First-principles data

According to r²SCAN+rVV10 shifted to the HSE06 gap, BaHgNpBr6 (P312) has a refractive index at 589 nm (across c) of 1.86 and a refractive index at 589 nm (along c) of 1.83.
According to r²SCAN+U, BeCrB3O7 (R3m) has a density of 3.47 g/cm³ and an energy above competing phases of 108 meV/atom.
According to r²SCAN+U, WO(AsO4) (C2/c) has a largest spin moment within a sphere of 0.43 μB, a mean spin splitting in the top 1 eV of filled states of 0.175 eV and a mean spin splitting in the bottom 1 eV of empty states of 0.027 eV.
At the HSE06 hybrid DFT level, TaPtRhZn (I-4m2) shows a density of states within about 0.2 eV of the Fermi level of 0.106 states/eV per atom.